Simulation summary

compound  symmetry  method  remark  total magnetic moment per formula unit [μB]
CdPu2O8  C2/m  DFT (r2SCAN)  -  0.00
monoclinic Sb2AsS2  C2/m  r²SCAN+rVV10  -  0.00
tetragonal CdZnSe2  P-4m2  r²SCAN+rVV10  -  0.00
cubic MnSiO4  P213  PBE+U  another spin order may be lower  3.0
hexagonal gadolinium trihydride (GdH3)  P63/mmc  DFT (r2SCAN)  other calculations of this phase find no net moment  7.0
rhombohedral Mo6PtZn3N2  R32  DFT (r2SCAN)  -  0.00
Rb4NiCo2O6  P-1  DFT (r2SCAN)  -  0.00
Y3SiN4F  P63mc  DFT (r2SCAN)  -  0.00
orthorhombic Fe2GaO4  Imma  DFT (PBEsol)  other calculations of this phase find no net moment  0.57
CsTlWO4  C2/m  DFT (r2SCAN)  -  0.00
monoclinic Zr6P2N  C2/m  DFT (r2SCAN)  -  0.00
hexagonal Li3Fe(O2)3  P6322  r²SCAN+U  -  0.00
tetragonal barium zincate (BaZnO2)  I-42d  DFT (r2SCAN)  -  0.00
tetragonal Mn2Ru4SbAs  P4/mmm  DFT (PBEsol)  another spin order may be lower  7.98
hexagonal TiOs3SiB  P-62m  DFT (r2SCAN)  -  0.00
TiTa2Co3Si2P  Imm2  r²SCAN+rVV10  -  0.00